## AuLa2Pt4Sn3 in P-4m2
r²SCAN results
energy above the convex hull: 59 meV per atom
cohesion energy: 5.27 eV per atom
density of states at the Fermi level: 0.49 per eV per atom
band-structure Sommerfeld coefficient γ_band: 11.5 mJ/(mol K²)
ρ: 11.94 g/cm^3
SOC-corrected formation energy: -0.866 eV per atom